First-principles data

ordered Hf<sub>0.5</sub>Zr<sub>0.5</sub>O<sub>2</sub> (Pc), defect pair of substitutional magnesium on the hafnium site and substitutional tungsten on the hafnium site, ordered alloy phase; HSE06 (remark: the host may rearrange around Mg_Hf–W_Hf(+2)); net spin moment (charge +2) 0 μB
zinc-blende gallium arsenide, defect pair of substitutional boron on the gallium site and substitutional oxygen on the arsenic site; HSE06; net spin moment (charge +1) 0 μB; net spin moment (charge -1) 0 μB
bixbyite indium oxide (Ia-3), defect pair of substitutional silicon on the indium site and substitutional tungsten on the indium site; HSE06; net spin moment (charge +4) 0 μB